Simulation summary

| formula | symmetry | functional | remark | result |
|---|---|---|---|---|
| Cs3Rb2AuBi2 | R-3m | r2SCAN+rVV10 | - | convex hull distance ΔE_hull 0.0 meV/atom; cohesive energy (E_coh) 2.17 eV per atom; ρ 5.63 g/cm^3; E_form (SOC) -0.541 eV per atom |
| Fm-3m HfO2(110), distorted by relaxation, on Im-3m Fe(110) | - | r2SCAN+rVV10 | this method missed its lab check | out-of-plane ε∞ of the film 4.56 |
| TiV2Se4S2 | P3m1 | HSE | - | calculated min. direct gap 0.88 eV |
| SrBiSe3 | C2/m | r2SCAN shifted to the HSE06 gap with spin–orbit coupling | - | calculated onset energy in excess of the band gap Eg 0.04 eV; threshold energy for direct absorption of 10 per micrometer 1.31 eV; ideal solar conversion efficiency of a 0.5 micron thick PV cell without phonon-assisted absorption 31.7 % |